Simulation summary

When SrCaSe4 (space group C2) is calculated with AM05, the volume of the unit cell is 323.6 Å³, the number of atoms in the cell is 12 and the volume per atom is 26.97 Å³.